First-principles data

cubic Sc7Bi [Fm-3m, no. 225] by DFT-r2SCAN -> unit cell volume (Z = 4) 786.6 Å³
full-Heusler TaRu2Al by PET-OMat-S (machine-learned potential) -> unit cell volume 236.5 Å³, number of atoms in the cell 16
tetragonal AgTlSiSe4 [I-4, no. 82] by r2SCAN-L -> unit cell volume (14 atoms) 373.7 Å³
monoclinic Pb2Sn4SSe5 [Cm, no. 8] by DFT-PBE -> unit cell volume 678.8 Å³, number of atoms in the cell 24